1. Ho2CuB4O10 (P2_1/c, No. 14): DFT (r2SCAN) electron effective mass m* 18.00 m_e